Computed values

Sn₃GeO₄ (P1); DD-PBE0; calculated Eg: 2.52 eV
GaVO4 (C2/m); DFT-HSE06; calculated Eg: 3.71 eV
MgIrCu (Imma); DFT-r2SCAN; calculated Eg: 0.00 eV
B1 indium monophosphide, +1% (110) biaxial strain; DFT-r2SCAN; calculated Eg: 0.00 eV [experiment: InP (phase not stated): band gap 1.35 eV (p-type layer)]
Ga₃AlPAs₃ (Pmm2), +1.5% (001) biaxial strain; DFT-HSE06; calculated Eg: 1.75 eV
TlBi3Te2I6 (C2); optB86b-vdW; calculated Eg: 1.29 eV
NiAuIn (Imma); DFT-HSE06; calculated Eg: 0.00 eV
Al3GaBP5 (Cm), +1% uniaxial strain along [001]; DFT-PBEsol; calculated Eg: 0.91 eV